Simulation summary

According to Boltzmann equation in PET-MAD, on a structure that the potential relaxed and DFT didn't, with Sn's mass set to 72, Zn2Ga2SnAs4Se (I-4m2) (temperature: 300, mass of: Sn, mass: 72.0) has a wave-like tunneling fraction of κ_L at 300 K from the Boltzmann transport equation with a machine learning potential and one element's atomic mass altered of 1.31 %, a relative contribution of four-phonon processes to the scattering of heat-carrying modes at 300 K, from the Boltzmann transport equation with a machine-learned potential and one element's atomic mass modified of 10.9 %, a phonon mean free path at 50% cumulative lattice thermal conductivity at 300 K (BTE, machine-learning potential, one element's mass changed) of 93.2 nm, a κ_L along a at 300 K (MLIP + BTE, one element's mass changed) of 15.92 W/(m K), a κ_L along b at 300 K (BTE, MLIP, one element's mass modified) of 15.92 W/(m K) and a phonon thermal conductivity in the c direction at 300 K from the Boltzmann transport equation using a machine-learned interatomic potential, with one element's mass altered of 9.79 W/(m K).
At the HSE06 with spin–orbit coupling level, LiBaSb (P63/mmc) shows a σ_a/τ (undoped, 600 K) of 0.00028 ×10¹⁸ per Ω m s, a σ_a/τ (undoped, 900 K) of 0.015 ×10¹⁸ per Ω m s, an intrinsic c-axis conductivity normalised by the relaxation time τ at 600 K of 0.00020 ×10¹⁸ per Ω m s and an intrinsic c-axis conductivity normalised by the relaxation time τ at 900 K of 0.011 ×10¹⁸ per Ω m s.
According to HSE06, the Ti self-interstitial in La2Ti2O7 (P21) has a FWHM at 300 K of the luminescence from hole capture by a centre of charge +3 of 0.72 eV.
According to r²SCANh, BaMg6Al6Ti2O20 (R-3) has a calculated E_g^dir of 5.15 eV, a calculated fundamental gap including spin–orbit effects of 5.11 eV, a density of 4.15 g/cc and an energy above the convex hull of competing phases of 66 meV per atom.
At the r2SCAN level, Ti3Au2In3 (P-62m) shows a Ti 3d partial density of states at the Fermi level per eV per Ti atom of 1.13, an Au 5d partial density of states at the Fermi level per eV per Au atom of 0.10, an In 5s partial density of states at the Fermi level per eV per In atom of 0.043 and an In 5p partial density of states at the Fermi level per eV per In atom of 0.21.
At the r2SCAN level, YMnIrSi2 (I-4m2) shows a magnitude of the Mn spin magnetic moment with spin-orbit coupling of 3.21 μB.
According to r²SCAN with HSE06 band edges, a vacant O site in Dy2OS2 (P21/c) (in the growth that favours it most) (remark: further charges may be stable) has an energy of formation for net charge +2 with the electron chemical potential at the VBM of -2.83 eV, an energy of formation for net charge +1 with the electron chemical potential at the VBM of -1.07 eV and an energy of formation for net charge 0 with the electron chemical potential at the VBM of 1.55 eV.
At the r2SCAN level, CuZn(SO4)2 (C2/m) shows an elastic tensor component C46 of 53.8 GPa.